MgSc2GeO6 (P-3m1), -0.8% biaxial strain in the (0001) plane; r2SCAN (remark: without LO-TO splitting); highest optical phonon frequency at Γ 829 cm-1
Ge2SiAs3 (C2/m), Sn on As's site, site 4i at 0.34 0 0.95, in the growth that favours it most; r2SCAN+rVV10 with HSE06 band edges; E_f(q = 0, EF = E_VBM) 1.22 eV; E_f(q = -1, EF = E_VBM) 1.25 eV